First-principles data

YZn3Cu2 (Cmmm) by PET-OMat-S (machine-learned potential) -> conventional cell volume (Z = 2) 194.4 Å³, volume per atom 16.20 Å³
SiH2F2 (C2/c) by rev-vdW-DF2 -> conventional cell volume 258.5 Å³, number of atoms in the cell 20
alpha-GeTe (R3m) by PBEsol -> unit cell volume (hexagonal axes) 157.4 Å³, number of formula units Z 3
Ta2V2GeSi7 (Imm2) by PET-OMat-S (machine-learned potential) -> unit cell volume 340.2 Å³, number of formula units Z 2
YScHg4 (P-1) by PBEsol -> cell volume V (Z = 1) 133.0 Å³
Ag3PbGe2Si2P6 (Fmm2) by r2SCAN -> volume of the conventional unit cell 2253 Å³, number of atoms in the cell 112
ordered Na0.5K0.5Cl (R-3m) by PBE+D3(BJ) -> unit cell volume (hexagonal axes, 12 atoms) 313.7 Å³
cubic KTaO3 by PBEsol -> conventional cell volume 63.57 Å³, number of formula units Z 1, volume per atom 12.71 Å³
CaMg2 (P63/mmc) by PET-OMat-S (machine-learned potential) -> cell volume (Z = 4) 338.6 Å³
Sn3SSeTe (Cm) by PBE -> unit cell volume (Z = 2) 356.6 Å³
cubic double perovskite Ba2CaReO6 by PBE -> cell volume V 599.2 Å³, number of formula units Z 4, volume per atom 14.98 Å³
Ba2MgN6C6O6 (R-3) by HSE06 -> unit cell volume (hexagonal axes) 727.1 Å³, number of formula units Z 3
AlN (F-43m) by PET-OMAD-S+D3(BJ) (machine-learned potential) -> cell volume V (8 atoms) 82.47 Å³
NaSnI3 (Cm) by r2SCAN+rVV10 -> unit cell volume (Z = 2) 383.0 Å³
Ir3Ni2Cu (P3m1) by PBEsol -> cell volume 76.16 Å³, number of formula units Z 1, volume per atom 12.69 Å³
NdCr4P2 (P42/mnm) by PBE -> unit-cell volume 205.5 Å³, number of formula units Z 2, volume per atom 14.68 Å³